First-principles data

- TiCo2Mn (space group Fm-3m): vdW-DF-cx net magnetic moment 4.86 μB per formula unit
- Fe3Al2VO8 (space group C2/m): r2SCAN (remark: another spin order may be lower) magnetic moment per formula unit 2.88 μB
- intermetallic Y3MnAu5 (space group #148): PBE magnetic moment 0.00 μB per formula unit
- MgVCrCuZnSn (space group #63): r2SCAN (remark: the magnetic order is undecided) magnetic moment per formula unit 0.02 μB
- CaBi2O6 (space group I4/m): r2SCAN magnetic moment 0.00 μB/formula unit
- intermetallic SrZnBi2 (space group #139): r2SCAN+rVV10 total spin moment per formula unit 0.00 μB
- SbI2F6 (space group #69): optB86b-vdW total spin moment per formula unit 0.00 μB
- Co2SiO4 (space group Fd-3m): LDA total magnetic moment per formula unit 6.00 μB
- intermetallic MnNi3Al2 (space group #164): r2SCAN net magnetic moment 0.00 μB per formula unit
- intermetallic TiCu2Al (space group #123): SCAN (remark: another spin order may be lower) magnetic moment 0.97 μB per formula unit
- intermetallic CoAu2SnIn (space group #156): OFR2 (remark: another spin order may be lower) total magnetic moment 1.11 μB/formula unit
- Cs2MnF5 (space group P4/mmm): r2SCAN+U total spin moment per formula unit 0.00 μB